Simulation summary

full-Heusler Co$_2$FeIn by r2SCAN → total magnetic moment 5.49 μB per formula unit
TaRe$_2$C in I4/mmm, no. 139 by r2SCAN → total spin moment 0.00 μB per formula unit
CsNiS2 in R-3m by WC (remark: another spin order may be lower) → magnetic moment per formula unit 0.91 μB
BaSrFe$_4$Se$_8$ in P4/m, no. 83 by LAK (remark: not the ground state) → total spin moment 11.91 μB per formula unit
Sc3Co2Al4 in P-6 by r2SCAN → net moment 0.67 μB/formula unit
Sm$_2$Mo$_2$O$_7$ in I4$_1$/a, no. 88 by r²SCAN+U (remark: 4f moments left out) → total magnetic moment 4.00 μB per formula unit
sillimanite (Al$_2$SiO$_5$) by r2SCAN → net moment 0.00 μB/formula unit
Mo$_4$CrMnFe$_2$Pt$_8$ in P4/mmm, no. 123 by r2SCAN (remark: the magnetic order is undecided) → total magnetic moment 6.57 μB/formula unit
Mn$_5$CP$_2$ in Pmna, no. 53 by r²SCAN+rVV10 → magnetic moment 1.05 μB per formula unit
ThSnF6 in P21 by r²SCAN+rVV10 → total magnetic moment 0.00 μB/formula unit
LaGdO$_2$ in R-3m, no. 166 by r2SCAN → magnetic moment 0.00 μB per formula unit
pyrochlore yttrium digermanate by r2SCAN → net magnetic moment 0.00 μB per formula unit